Task: estimate the r²SCAN result for Li2Pb2CuB4O10 (C2/c).
Answer: electron effective mass m_n* (density of states) 20 m₀, effective density of states at the conduction band edge at 300 K 2.2e+21 per cm³, ΔE to next CB (same spin) 1.14 eV, effective mass of holes 36 m₀, m_dh* 15 m₀ and effective density of states at the valence band edge at 300 K 1.4e+21 per cm³

Task: estimate the r²SCAN result for a 2H-AuAlO₂(101̄1) slab (#194) (terminated by O (out of AuO) over Al, from the bulk band edges).
Answer: surface ionization potential 6.70 eV

Q: What does HSE06 give for Sr₄NpN₄ (#12)?
A: The calculated E_g^dir is 0.67 eV.

Q: What does r²SCAN give for Ta₄GeSiC₂ (#187)?
A: The imaginary part of the dielectric constant due to interband transitions at 0.5 eV is 35, the imaginary part of the dielectric constant due to interband transitions at 0.75 eV is 38, the imaginary part of the dielectric constant due to interband transitions at 1 eV is 38, the imaginary part of the dielectric constant due to interband transitions at 1.25 eV is 28, the imaginary part of the dielectric constant due to interband transitions at 1.5 eV is 25 and the imaginary part of the dielectric constant due to interband transitions at 2 eV is 24.

Q: What does r²SCAN give for a stannite copper cadmium tin sulfide(1 1 0) slab (#121) (terminated by CdSnS₂ over Cu₂S₂, from the bulk band edges)?
A: The E_vac − E_CBM is 4.93 eV.

Q: What does PET-OMAD-S (machine-learned potential) give for Y2AlSi2 (Immm)?
A: The lowest Γ-point phonon frequency excluding acoustic modes (imaginary reported as negative) is 137.3 cm^-1.

Task: estimate the r2SCAN+rVV10 with HSE06 band edges result for the 2D heterostructure gallium(II) sulfide/cadmium iodide.
Answer: conduction band offset (GaS relative to CdI₂) 0.0248 eV

Q: What does SG4 give for CaMg₂CdO₄ (#65)?
A: The calculated E_gap is 2.13 eV.

Q: What does r2SCAN+rVV10 give for AuSn (101̄0) (P6₃/mmc) deposited on calcium dialuminate (100) (C2/c) (remark: this method failed a lab check: work of separation)?
A: The work of separation (WoS) is 0.651 J m-2.

Task: estimate the r²SCAN result for CuGe₂As₃ (#44).
Answer: absolute value of eQV_zz/h at the germanium nucleus 20.5 MHz and maximum germanium nuclear quadrupole resonance (NQR) frequency 3.39 MHz

Q: What does r²SCAN give for LiNiGa (#194)?
A: The unscreened free-electron (Drude) plasma energy is 6.67 eV, the lowest of the three principal unscreened plasma energies is 6.60 eV, the energy of the lowest plasmon mode is 14.16 eV, the quasi-static Q_LSPR (−ε_1/ε_2) at 633 nm is 0.89, the solar absorptance at zero transmittance is 32 % and the VLT (10 nm film) is 39 %.

Task: estimate the r2SCAN+rVV10 result for Ag6SnTe4 (Fmm2).
Answer: elastic tensor component C44 11.4 GPa, elastic tensor component C55 12.6 GPa and elastic tensor component C66 17.3 GPa